| Compound | Space group | System | Method | Remark | Result |
|---|---|---|---|---|---|
| LaNi2GaGe | P4/nmm | - | r2SCAN meta-GGA | - | unscreened free-electron (Drude) plasma energy 4.38 eV; lowest unscreened intraband plasma energy over electric-field directions 3.51 eV; lowest-energy plasmon 14.45 eV; plasmonic FOM (−Re ε/Im ε) at 633 nm 0.32; solar absorptance αs (opaque) 41 %; daylight transmission at 10 nm thickness 35 % |
| CuAl5Se8 | C2 | - | r2SCAN meta-GGA | - | C46 0.2 GPa |
| NbSe3 | P2_1/m | - | r²SCAN+rVV10 | - | Nb-4d N(EF) per eV per Nb atom 0.57; Se-4p N(EF) per eV per Se atom 0.18 |
| SrSnAs2 | I4/mcm | (1 1 0) slab | r²SCAN+rVV10 | - | valence band maximum below the vacuum level 2.73 eV |
| CaY4Bi5 | Immm | (0 1 0) slab, top layer CaY4Bi5, then CaY4Bi5 | r²SCAN+rVV10 | - | scalar surface stress ½ Tr f (positive if tensile) 1.1 N/m |
| V3C | Cmcm | - | r2SCAN meta-GGA | - | V-3d N(EF) per eV per V atom 0.57; C-2p N(EF) per eV per C atom 0.038 |
| SnAlF5 | Immm | - | HSE06+BSE | - | median optical transition energy 6.997 eV |
| ScAl3C3 | P6_3/mmc | free carriers (electrons) | HSE06 + spin-orbit coupling | - | S (300 K, doping 1e+18 cm⁻³) -498 uV/K; S (300 K, doping 1e+19 cm⁻³) -302 uV/K; S (300 K, doping 1e+20 cm⁻³) -126 uV/K; S (300 K, doping 1e+21 cm⁻³) -37 uV/K |
| Cs2NiBr5 | I4mm | - | r2SCAN meta-GGA | - | mean atomic volume 37.9 Å³ per atom |
| Ta5VMn4 | P4/mmm | - | r2SCAN meta-GGA | - | enthalpy of formation -0.10 eV/atom |
| a-O0.6Al0.4 | - | Ce replacing Al (Ce_Al), arithmetic mean over sites | HSE06 hybrid DFT | this method missed its lab check; a learned potential made the glass | vertical level position in the gap measured from EV, charge change +1 to 0 3.86 eV; EC − Et, vertical transition +1 → 0 1.61 eV; vertical level position in the gap measured from EV, charge change 0 to +1 1.11 eV; EC − Et, vertical transition 0 → +1 4.36 eV |
| AcNpO5 | Immm | - | r2SCAN meta-GGA | - | NN Np–O separation 1.89 Å; NN Ac–O separation 2.49 Å |
| BaSr2As2 | P-3m1 | - | r²SCAN+rVV10 | - | principal EFG component Vzz at the Ba site 1.96 ×10²¹ V/m²; η of the EFG at Ba 0.00; magnitude of CQ(Ba) 11.2 MHz; highest ν_NQR(Ba) 5.59 MHz; principal EFG component Vzz at the Sr site 3.65 ×10²¹ V/m²; η of the EFG at Sr 0.00 |
| ScPdZn | I4mm | - | r2SCAN meta-GGA | - | optical dielectric constant (real part, 633 nm) 5.6; Im(ε) at 633 nm 16 |
| Cs2NaLiZn2O4 | Cm | - | r2SCAN meta-GGA | - | frequency of the lowest Γ-point optical mode (negative values denote imaginary frequencies) 35.03 cm-1; average electronic part of the relative permittivity 3.563; isotropically averaged refractive index n(λ → ∞) 1.888 |
| Cs2KPuCl6 | P2_1/c | - | r²SCAN+U | - | principal EFG component Vzz at the Cs site -2.33 ×10²¹ V/m²; η of the EFG at Cs 0.68; magnitude of CQ(Cs) 0.193 MHz; highest ν_NQR(Cs) 0.039 MHz; principal EFG component Vzz at the K site -0.25 ×10²¹ V/m²; η of the EFG at K 0.88 |
| Nb4CS5 | C2/m | - | r2SCAN meta-GGA | - | G-modulus 62.8 GPa; modulus of elasticity in tension 153 GPa; Poisson ratio 0.22; volumetric mass density 5.19 g/cc; inverse volume compressibility 88.0 GPa; AU 0.45 |
| SrLa4Al4TiO15 | Pmma | - | HSE06 hybrid DFT | - | calculated electronic band gap Eg with SOC included 3.74 eV |
| Sr2HfNbO6 | P4/mmm | - | r2SCAN meta-GGA | - | mean atomic spin moment of niobium including its induced spin density 0.62 Bohr magnetons |
| Y2CuTe | Cmcm | (0 1 0) slab | the study of adsorption in HSE06 (starting from r²SCAN's structures) | - | E_ads of CO (HSE06) -0.58 eV |
| CaBi2O(BO3)2 | Pnma | - | r²SCAN+rVV10 | - | in-plane me* 0.43 m₀; electron effective mass for density of states calculations 0.72 m₀; electron effective density of states (Nc) at 300 K 1.5e+19 cm⁻³; CB1–CB2 separation 0.15 eV; hole mass 0.89 m₀; hole effective mass parallel to the layers 0.81 m₀ |
| ordered Ta0.5Nb0.5C | P-6m2 | P = 10 GPa | r2SCAN meta-GGA | - | lattice parameter a 3.073 Å; cell parameter along the c axis 5.305 Å; volumetric mass density 11.40 g/cc; average nearest-neighbour interatomic distance 2.214 Å; distance from niobium to the closest atom in its first coordination shell 2.218 Å; maximum distance from Nb to its first-shell neighbors 2.218 Å |
| RhPtZnIn | F-43m | - | r2SCAN meta-GGA | - | unscreened plasma frequency 5.76 eV; root-mean-square Fermi velocity 5.82 ×10⁵ m/s; product of resistivity and mean free path 11.2 ×10⁻¹⁶ Ω m²; transport spin polarization 14 % |
| CrMnB3 | Cmcm | - | GGA-PBEsol | - | maximum magnetic moment on an individual atom 1.40 Bohr magnetons; μ_0M_s 0.40 T; absolute value of the spin polarization at EF 38 %; lowest energy among non-FM spin configurations, referenced to FM 10 meV per magnetic atom |
| cubic MgSe2(100)/cubic strontium telluride (100) interface | - | - | r²SCAN+rVV10 with HSE06 band edges | - | valence band step from SrTe to MgSe2 -0.06 eV; conduction band step from SrTe to MgSe2 0.41 eV |
| Pt5CuZn6 | Cmmm | - | r2SCAN meta-GGA | - | optical dielectric constant (real part, 633 nm) -7.5; Im(ε) at 633 nm 12 |
| BaSnF6 | R-3 | free carriers (electrons) | r²SCAN + spin-orbit coupling | - | S (300 K, doping 1e+18 cm⁻³) -437 uV/K; S (300 K, doping 1e+19 cm⁻³) -244 uV/K; S (300 K, doping 1e+20 cm⁻³) -86 uV/K; S (300 K, doping 1e+21 cm⁻³) -20 uV/K |
| Rb2SrTaO3F3 | R3m | - | HSE06 hybrid DFT | - | calculated band gap 6.33 eV |
| Ni14RuIr | Amm2 | - | r2SCAN meta-GGA | - | magnetization M 0.70 Bohr magnetons per atom |
| Ca2MgBi2 | Cmc2_1 | hole carriers | r²SCAN + spin-orbit coupling | The undoped crystal's own electrons and holes change the coefficient by 10 μV/K or more up to 10¹⁸ per cm³ at 300 K, up to 10¹⁹ at 600 K and up to 10¹⁹ at 900 K, and the second set's often at heavier doping and lower temperature too. Those values, of which some even have their sign reversed, hang on the gap, and on giving electrons and holes the same relaxation time. r2SCAN usually makes a gap too narrow. HSE06 gives these bands a gap of 0.20 eV | largest ratio of power factor to scattering time at 300 K 2.1 ×10¹⁰ W/(m K² s); largest ratio of power factor to scattering time at 600 K 7.3 ×10¹⁰ W/(m K² s); largest ratio of power factor to scattering time at 900 K 14 ×10¹⁰ W/(m K² s) |
| La2CuAg3Sn4 | P-4m2 | - | r2SCAN meta-GGA | - | energy width ΔE of the hyperbolic window 0.00 eV; mean imaginary dielectric constant ε₂ due to interband transitions at wavelengths of 800 to 2500 nm 25 |
| P2Te2O9 | Cc | 300 K | r2SCAN meta-GGA | - | third-order force as a percentage of the second-order force for classical thermal displacements 13; 4ph percentage of the scattering rate of heat-carrying modes 19; percentage of lattice thermal conductivity from wave-like tunnelling 14 |